Computed values

At the RPBE level, half-Heusler LuPtBi (F-43m) shows a unit-cell volume (Z = 4) of 305.8 Å³.
According to r²SCAN, spinel CuS$_{4}$Zr$_{2}$ has a unit-cell volume (56 atoms) of 1126 Å³ and a volume per atom of 20.11 Å³.
At the r²SCAN level, TaHg5 (P4/mmm) (remark: doubtful: it relaxed to a cell whose proportions differ from the given one's by over 8%) shows a unit-cell volume of 139.9 Å³, a number of atoms in the cell of 6 and a volume per atom of 23.31 Å³.
At the r²SCAN level, Ca3Pt8Cu (R3m) shows a unit-cell volume (hexagonal axes, Z = 3) of 652.7 Å³.
At the r2SCAN+rVV10 level, In$_{3}$Pd$_{2}$Rh$_{2}$Zn (Pn-3m) shows a unit-cell volume of 255.2 Å³, a number of atoms in the cell of 16 and a volume per atom of 15.95 Å³.
At the PBEsol level, Ca$_{4}$Se$_{5}$Sn$_{2}$Te (C2/m) shows a unit-cell volume of 645.8 Å³ and a number of atoms in the cell of 24.
According to PBEsol, bismuth antimonide (R3m) has a unit-cell volume (hexagonal axes, Z = 3) of 202.4 Å³.
At the r²SCAN level, Al$_{3}$Be$_{4}$Mn$_{9}$ (I4/mmm) shows a unit-cell volume of 386.2 Å³ and a number of formula units Z of 2.
According to r²SCAN, Hf$_{3}$O$_{8}$Si (I-42m) has a unit-cell volume of 252.5 Å³, a number of atoms in the cell of 24 and a volume per atom of 10.52 Å³.
According to GFN1-xTB (tight binding), SiSn (I-4m2) has a unit-cell volume of 75.62 Å³, a number of atoms in the cell of 4 and a volume per atom of 18.90 Å³.
According to SevenNet-0 (machine-learned potential), CrAl4 (Im-3m) has a unit-cell volume (Z = 2) of 178.6 Å³.
At the r²SCAN level, AlGa$_{2}$Se$_{3}$ (P-3c1) shows a unit-cell volume (Z = 4) of 621.1 Å³ and a volume per atom of 25.88 Å³.
According to Stillinger-Weber (force field), CdSeTeZn (R3m) has a unit-cell volume (hexagonal axes) of 336.9 Å³, a number of formula units Z of 3 and a volume per atom of 28.07 Å³.
At the PBE level, B1 zinc(II) oxide shows a unit-cell volume of 81.95 Å³ and a number of formula units Z of 4.
According to CHGNet 0.3.0 (machine-learned potential), tetragonal CuO$_{2}$Sr has a unit-cell volume (4 atoms) of 54.27 Å³.
According to PBEsol, Sr3IrO6 (C2/m) has a unit-cell volume (Z = 2) of 293.1 Å³.
According to r2SCAN+rVV10, HgTaTe$_{2}$ (R-3m) has a unit-cell volume (hexagonal axes, 12 atoms) of 337.2 Å³.
At the r²SCAN level, Ir$_{3}$Pt$_{2}$V$_{3}$ (Immm) shows a unit-cell volume (16 atoms) of 223.5 Å³.
According to SCAN, TiAl3-type Pt$_{3}$V has a unit-cell volume of 115.2 Å³ and a number of formula units Z of 2.
At the rVV10 level, B$_{3}$N$_{4}$Sb (Imm2) shows a unit-cell volume (16 atoms) of 220.3 Å³ and a volume per atom of 13.77 Å³.
According to PBE, CuAuF7 (Imma) has a unit-cell volume (36 atoms) of 588.2 Å³.
According to LAK, Sn2GeSi (C2/m) has a unit-cell volume of 470.7 Å³ and a number of formula units Z of 4.
According to r²SCAN, CaN$_{2}$Ti (I4$_{1}$/amd) has a unit-cell volume (16 atoms) of 188.3 Å³.
At the PET-OMAD-S (machine-learned potential) level, C$_{2}$SiTi (Ima2) shows a unit-cell volume of 372.7 Å³ and a number of formula units Z of 8.